Formula & Symmetry & Method & Remark & Result \\
\hline
Hf4InSn & Cmmm & DFT-r2SCAN & - & unit-cell volume 264.2 Å³; number of formula units Z 2 \\
cubic ZrAgF6 (zirconium silver fluoride) & Fm-3m & DFT-r2SCAN & doubtful & unit-cell volume 596.2 Å³; number of formula units Z 4; volume per atom 18.63 Å³ \\
cubic LiHfCu4 intermetallic & F-43m & DFT-r2SCAN & - & unit-cell volume (Z = 4) 325.7 Å³; volume per atom 13.57 Å³ \\
monoclinic Ba2PdSn2 intermetallic & C2/m & DFT-r2SCAN & - & unit-cell volume 660.2 Å³; number of formula units Z 4 \\